| compound | symmetry | method | result |
|---|---|---|---|
| CaFe3Ga2 | P6/mmm | DFT-r2SCAN | E_f -0.10 eV atom⁻¹ |
| KBa4(BO3)3 | Ama2 | DFT-HSE06 | calculated smallest direct gap 5.47 eV; calculated E_g (with SOC) 5.47 eV |